Formula & Symmetry & System & experimental value & Functional & Result \\
\hline
orthorhombic ScAgGa4 & Immm & - & - & r²SCAN & electrons per atom (filled shells, Ga 4p) 2.2; band centre from the Fermi level (filled shells, Ga 4p) -3.67 eV \\
monoclinic Mg6Se5S & C2/m & p-type transport & - & HSE06 + spin-orbit coupling & Seebeck coefficient at 300 K (doping 1e+18 per cm³) 549 μV/K; Seebeck coefficient at 300 K (doping 1e+19 per cm³) 355 μV/K; Seebeck coefficient at 300 K (doping 1e+20 per cm³) 181 μV/K; Seebeck coefficient at 300 K (doping 1e+21 per cm³) 68 μV/K \\
tetragonal KCu4Se3 & P4/mmm & - & - & r²SCAN & unscreened plasma energy of free electrons 2.27 eV; least unscreened plasma energy over polarisations 1.24 eV; lowest plasmon 1.10 eV; width of clear window above plasmon 0.34 eV; sunlight absorbed by an opaque piece 72 %; daylight through a 10 nm film 72 % \\
orthorhombic TbNiGa4 & Cmcm & - & - & r²SCAN & density 8.18 g/cm³; energy above competing phases 4 meV/atom; states at Fermi level 0.30 per eV per atom \\
P63/mmc Zr(0001) on P-3m1 BaMg2As2(0001) & - & - & - & r2SCAN+rVV10 & shortest distance across 2.88 Å; interface dipole 1.61 eV \\
Hf2MoGa & P4/mmm & - & - & r²SCAN & shear modulus 63.6 GPa; Young's modulus 166 GPa; Poisson ratio 0.30; density 11.9 g/cm³; hydrostatic bulk modulus 141 GPa; universal anisotropy index 0.03 \\
β-BaCu4S3 & - & (150) surface, outermost layer half a plane of Cu, subsurface BaS3, from the bulk band edges & - & r²SCAN & surface electron affinity 3.6 eV \\
rhombohedral CaAu2Zn2Ga2 & R-3m & silver at the gold position (Ag_Au), 12.5% Ag & - & optB88-vdW & density of states within about 0.4 eV of the Fermi level 0.369 states/eV per atom \\
tetragonal Y5Ga2B8 & P4/mbm & - & - & r²SCAN & elastic constant (C11) 244 GPa; elastic constant (C12) 105 GPa; elastic constant (C13) 51.6 GPa; elastic constant (C33) 192 GPa; elastic constant (C44) 86.7 GPa; elastic constant (C66) 96.6 GPa \\
triclinic MgTi2O4 & P1 & - & MgTi2O4 (spinel, Fd-3m): density = 4.05 g/cm³ (pycnometry) & r2SCAN+U & shear modulus 57.0 GPa; Young's modulus 153 GPa; Poisson ratio 0.35; density 3.91 g/cm³; hydrostatic bulk modulus 166 GPa; universal anisotropy index 1.1 \\
tetragonal BaRu2SiP & I4mm & - & - & OFR2 & volume 20 Å³ per atom \\
trigonal InGa5N6 & P31m & - & - & HSE & calculated band gap 2.6 eV \\
orthorhombic CoBiTe & Pmn21 & - & - & r²SCAN & density of states within about 0.2 eV of the Fermi level 0.387 states/eV per atom \\
triclinic In6IrSe2S & P1 & - & - & r2SCAN+rVV10 & band centre from the Fermi level (filled shells, Se 4p) -3.24 eV; electrons per atom (filled shells, S 3p) 4.6; band centre from the Fermi level (filled shells, S 3p) -4.01 eV \\
triclinic PbCu(CO3)2 & P-1 & - & - & r²SCAN & distance to the next valence band of its spin 0.07 eV \\
tetragonal Mg6RhAg & I4/mmm & - & - & r²SCAN & formation energy -0.2 eV per atom \\